When Sn2Nb2O7 [C2/m] is calculated with PBEsol (remark: doubtful), the electron effective mass is 0.87 m_e.
When CdHg4S2Se3 [I-4m2] is calculated with TASK (remark: doubtful: the gap is so narrow that the bands may be inverted), the electron effective mass is 0.03 m_e.
We ran r2SCAN on YPaN2Se [I4mm] and found that its electron effective mass is 1.70 m_e.
We ran r²SCAN+rVV10 on KTlZnCl4 [P21/m] and found that its electron effective mass is 0.78 m_e.
When KLiTlBr3 [P21/m] is calculated with r²SCAN+rVV10, the electron effective mass is 1.00 m_e.
We ran r²SCAN+rVV10 on Cs2Rb2TeSe [P4mm] and found that its electron effective mass is 0.34 m_e.
We ran r2SCAN on Th2Ta6O19 [P63/mcm] and found that its electron effective mass is 2.20 m_e.
When C8H6O5Zn [Pca21] is calculated with r²SCAN+rVV10, the electron effective mass is 4.40 m_e.
When HfNI (hafnium nitride iodide) [Pmmn] is calculated with r²SCAN+rVV10, the electron effective mass is 0.45 m_e.
When CaSb2O4 [I4/mmm] is calculated with TASK, the electron effective mass is 0.34 m_e.
When TiSiC2 [P63mc] (-1.5% uniaxial strain along [11-20]) is calculated with LDA, the electron effective mass is 0.64 m_e.
When MgCd2ZnTe4 [Cm] is calculated with SCAN, the electron effective mass is 0.11 m_e.
When SrSc2Se4 [Cmcm] is calculated with r²SCAN+rVV10, the electron effective mass is 0.58 m_e.
When KZnSF [P63mc] is calculated with r2SCAN, the electron effective mass is 0.30 m_e.
When C6H8B2O4 [P-1] is calculated with r²SCAN+rVV10, the electron effective mass is 1.73 m_e.
When MgV3O8 [Cm] is calculated with r²SCAN+U, the electron effective mass is 4.00 m_e.